When LiBaNdTe3 (#63) is calculated with DFT-PBE (remark: 4f moments left out), the magnetic moment is 0.00 μB/formula unit.
When CoNiGe (#194) is calculated with DFT-r2SCAN, the net moment is 0.00 μB/formula unit.
When As2Se3 (#18) is calculated with r2SCAN+D4, the net magnetic moment is 0.00 μB/formula unit.
We ran DFT-PBEsol on Mg15Ni7Al8O15 (#123) and found that its net moment per formula unit is 0.00 μB.